First-principles data

crystal & space group & functional & result \\
\hline
MnVO$_3$-II & - & r2SCAN+U & nearest neighbours (V–O) 1.85 Å; nearest neighbours (Mn–O) 2.09 Å \\
Ca$_2$Ni$_3$AlAs$_4$ & P-4m2 & r2SCAN & nearest neighbours (Ni–As) 2.37 Å; nearest neighbours (Al–As) 2.52 Å; nearest neighbours (Ca–Ni) 3.12 Å \\
Y$_2$GeBr$_2$ & R-3m & r2SCAN+rVV10 & nearest neighbours (Y–Ge) 2.86 Å; nearest neighbours (Y–Br) 2.95 Å \\
Mg$_2$Pd$_3$Al$_2$ & R-3m & r2SCAN & nearest neighbours (Pd–Al) 2.47 Å; nearest neighbours (Mg–Pd) 2.64 Å \\
NiIrP & F-43m & r2SCAN & nearest neighbours (Ir–P) 2.33 Å; nearest neighbours (Ni–P) 2.33 Å \\
AgCuO$_2$ & P6$_3$/mmc & r2SCAN+U & nearest neighbours (Cu–O) 1.99 Å; nearest neighbours (Ag–O) 2.06 Å \\
RbZnPuTe3 & Cmcm & r2SCAN+rVV10 & nearest neighbours (Zn–Te) 2.63 Å; nearest neighbours (Pu–Te) 3.13 Å; nearest neighbours (Rb–Te) 3.65 Å \\
EuOF (europium oxyfluoride) & P4/nmm & r2SCAN & nearest neighbours (Eu–O) 2.30 Å; nearest neighbours (Eu–F) 2.51 Å \\